Computed values

Formula  Symmetry  Case  Method  Remark  E_form [eV atom⁻¹]
Pb2SiGeC4  P3m1, #156  m/n superlattice, m = 1, n = 1  DFT (PBE)  -  0.95
RbSnAs  P6_3mc, #186  -  r²SCAN+D3(BJ)  doubtful: it includes the strain energy of another functional's geometry  -0.49
Mn5Rh4Te5  I-4, #82  -  r2SCAN meta-GGA  -  -0.45
GaIn2P3  P3m1, #156  -  DFT (PBEsol)  -  -0.24
InGa3N2Sb2  Cm, #8  -  SCAN  doubtful: it includes the strain energy of another functional's geometry  -0.02
Co2MnS4  Fd-3m  -  DFT (PBE)  -  -0.49
Cs4CrP2Cl2  C2/m, #12  -  r²SCAN+rVV10  -  -1.27
LiBC2  Cmcm  -  r2SCAN meta-GGA  -  -0.28